Calculations on Ca4MnNb3N8 (R-3m) with r²SCAN yield a nearest neighbours (Nb–N) of 2.15 Å, a nearest neighbours (Mn–N) of 2.23 Å and a nearest neighbours (Ca–N) of 2.39 Å.

Calculations on Al on Zn's site in KZn2(BO3)Cl2 (R32) (in the growth that favours it most) with r2SCAN with HSE06 band edges (remark: further charges may be stable) yield a formation energy with Fermi level at valence band top (charge +1) of -2.41 eV, a formation energy with Fermi level at valence band top (charge 0) of 2.51 eV and a formation energy with Fermi level at valence band top (charge -1) of 8.18 eV.

Calculations on Sc2ZrAgO (P4/mmm) with r²SCAN yield an absorption of a small sphere in water (400 to 700 nm) of 20 μm²/μm³ and an absorption of a small sphere in water (700 to 1350 nm) of 5.6 μm²/μm³.

Calculations on Sr2Ag2BiP (P3m1) with HSE yield a theoretical band gap with spin-orbit coupling of 0.00 eV.